Calculated properties

- CdIrF6 (space group R-3): r2SCAN shifted to the HSE06 gap calculated onset above band gap 0.03 eV, onset of direct absorption at 10 per μm 5.22 eV, direct absorption at 589 nm 0.80 per μm, efficiency of an ideal solar cell 0.5 μm thick by direct absorption 9.2 %